YCoF5 [C2/c] by PET-OMat-S (machine-learned potential) -> unit cell volume 420.3 Å³, number of formula units Z 4
rhombohedral silver oxide (Ag₂O) [R3̄m] by r2SCAN meta-GGA -> volume of the conventional unit cell (hexagonal axes) 256.8 Å³, number of atoms in the cell 18
orthorhombic Bi₂Te₅ [Fdd2] by DFT (PBEsol) -> unit cell volume (Z = 8) 2003 Å³
rhombohedral ZrCaSb₂ [R3m] by MACE-MPA-0 (machine-learned potential) -> unit cell volume (hexagonal axes, Z = 3) 345.4 Å³, volume per atom 28.78 Å³
monoclinic Al₆AsP₂Sb₃ [Cm] by PET-OMAD-S (machine-learned potential) -> unit cell volume (Z = 2) 598.5 Å³, volume per atom 24.94 Å³
NiPd4In [Cmmm] by r2SCAN meta-GGA -> conventional cell volume (Z = 2) 179.7 Å³, volume per atom 14.97 Å³
vacancy-ordered double perovskite Cs2SnCl6 [Fm-3m] by PET-OMat-S (machine-learned potential) -> unit cell volume (Z = 4) 1245 Å³
monoclinic Pb₃STeSe [C2/m] by PET-OMat-S (machine-learned potential) -> volume of the conventional unit cell 737.4 Å³, number of formula units Z 4
Ca3V2O8 [C2/m] by CHGNet 0.3.0 (machine-learned potential) (remark: doubtful: it relaxed to a cell whose proportions differ from the given one's by over 8%) -> unit-cell volume (Z = 2) 360.5 Å³
trigonal Sn₅ZrO₃ [P31m] by r2SCAN meta-GGA -> unit cell volume 205.7 Å³, number of formula units Z 1
orthorhombic Al₄Au₄Ba₃ [Immm] by r2SCAN meta-GGA -> cell volume V (22 atoms) 569.6 Å³, volume per atom 25.89 Å³
tetragonal Li₂BF₅ [P4̄2m] by DFT (PBE) -> cell volume V (16 atoms) 279.4 Å³
monoclinic CrYNdN₄ [P2₁/m] by r2SCAN meta-GGA -> cell volume V (Z = 2) 195.9 Å³
monoclinic AsS₂ [C2] by HSE06+D3 -> cell volume V 598.7 Å³, number of atoms in the cell 24
monoclinic PbGe₃Si₁₄C₂ [Pm] by DFT (PBEsol) -> volume of the unit cell (Z = 1) 386.1 Å³, volume per atom 19.30 Å³
orthorhombic CrMg₂BaN₄ [Pmn2₁] by r2SCAN meta-GGA -> unit cell volume (Z = 2) 228.0 Å³, volume per atom 14.25 Å³